r²SCAN gives the (010) surface of Sc6GeTe5 (space group C2/m) (ending in Te over Te and 2 Sc) a work function φ of 3.3 eV. r²SCAN+rVV10 gives In2Se3 (space group R-3c) an interband absorption edge of 0.31 eV, a total solar absorptance of an opaque surface of 67 %, a luminous transmittance T_lum for a 10 nm thin film of 48 %, a spectral width of the indefinite-permittivity range of 0.00 eV and an average interband ε₂ between 800 and 2500 nm of 1.7. r²SCAN predicts that Mg2Sc2Ni (space group Fmmm) has a density ρ of 3.249 g/cc, an avg. NN distance rNN of 2.884 Å and an average distance from Ni to its 8 nearest neighbors of 2.712 Å. r²SCAN+rVV10 gives La4PtTe2S(100) (space group P2/m) (top layer a half-occupied layer of TeS, then La) a work function φ of 4.2 eV.